compound	space group	functional	unit cell volume [Å³]	number of formula units Z
HfTa2Si6	C222	MS-B86bl	267.6	2